{"compound": "K4U3PuO12", "space_group": "Im-3m", "method": "r2SCAN+U", "total magnetic moment per formula unit [μB]": 0.00}
{"compound": "NbVF₆", "space_group": "Fm3̄m, no. 225", "method": "MS0", "remark": "not the ground state", "total magnetic moment per formula unit [μB]": 2.0}
{"compound": "Li₃B₂C₄", "space_group": "P6̄m2, no. 187", "method": "r2SCAN meta-GGA", "total magnetic moment per formula unit [μB]": 0.00}
{"compound": "RbKBi(BO3)(CO3)", "space_group": "R-3m", "method": "r2SCAN+rVV10", "total magnetic moment per formula unit [μB]": 0.00}
{"compound": "MgIrO₃", "space_group": "R3̄, no. 148", "method": "r2SCAN+rVV10", "remark": "the magnetic order is undecided", "total magnetic moment per formula unit [μB]": 1.0}
{"compound": "LiV₂F₇", "space_group": "P1̄, no. 2", "method": "r2SCAN+rVV10", "remark": "the magnetic order is undecided", "total magnetic moment per formula unit [μB]": 4.0}
{"compound": "PbBi₃O₄Te₂", "space_group": "Amm2, no. 38", "method": "r2SCAN meta-GGA", "total magnetic moment per formula unit [μB]": 0.00}
{"compound": "Th₂C₂Br", "space_group": "C2/m, no. 12", "method": "r2SCAN+rVV10", "total magnetic moment per formula unit [μB]": 0.00}
{"compound": "Lu₂MnPtO₆", "space_group": "P2₁/c, no. 14", "method": "r2SCAN meta-GGA", "total magnetic moment per formula unit [μB]": 0.00}
{"compound": "NbVS₃Te", "space_group": "P3m1, no. 156", "method": "DFT-LDA", "total magnetic moment per formula unit [μB]": 0.47}
{"compound": "Tl₃Br₇Cl", "space_group": "Cm, no. 8", "method": "r2SCAN+rVV10", "total magnetic moment per formula unit [μB]": 0.00}
{"compound": "Bi₃SbS₆", "space_group": "P2₁/m, no. 11", "method": "r2SCAN+rVV10", "total magnetic moment per formula unit [μB]": 0.00}
{"compound": "Ti₂TaN₃", "space_group": "Immm, no. 71", "method": "r2SCAN meta-GGA", "total magnetic moment per formula unit [μB]": 0.00}
{"compound": "Sr3B2N4", "space_group": "Pm-3m", "method": "r2SCAN meta-GGA", "total magnetic moment per formula unit [μB]": 0.00}
{"compound": "Cs3H(SH)2", "space_group": "C2", "method": "r2SCAN meta-GGA", "total magnetic moment per formula unit [μB]": 0.00}
{"compound": "Ta₃Ru₂Hg₂", "space_group": "I4/mmm, no. 139", "method": "r2SCAN meta-GGA", "total magnetic moment per formula unit [μB]": 0.00}